Crystal, Symmetry, Case, Theory, Result
Na2CdCl4, No. 55, mobile electrons, HSE06+SOC, Seebeck coefficient at 600 K (doping 1e+18 per cm³) -471 μV/K; Seebeck coefficient at 600 K (doping 1e+19 per cm³) -276 μV/K; Seebeck coefficient at 600 K (doping 1e+20 per cm³) -109 μV/K
(NH4)2S2O5, No. 62, -, r2SCAN+rVV10, electron effective mass 3.90 m_e
MgVB4, P6/mmm, -, r2SCAN, plasma frequency 3.89 eV; rms Fermi velocity 5.29 ×10⁵ m/s; resistivity times mean free path 18.4 ×10⁻¹⁶ Ω m²; lowest plasma frequency 2.92 eV; highest plasma frequency 4.29 eV; resistivity times mean free path along best axis 15.0 ×10⁻¹⁶ Ω m²
ZrAgSn, No. 139, -, r2SCAN, density 8.315 g/cm³; mean distance to the nearest neighbour 2.911 Å; lattice constant a 4.114 Å; lattice constant c 15.00 Å; mean distance from the Sn site to its 9 nearest neighbours 2.926 Å